First-principles data

Rb6RuF12 (R-3); DFT-r2SCAN; net moment m per formula unit: 4.00 Bohr magnetons
CaV2Si2O8 (P-3c1); PBE+U (remark: another spin order may be lower); net moment m per formula unit: 4.00 Bohr magnetons
Rh5Fe2Ge (P4/mmm); DFT-r2SCAN; net moment m per formula unit: 7.46 Bohr magnetons
RhMoTa2 (Fm-3m); DFT-PBE; net moment m per formula unit: 0.00 Bohr magnetons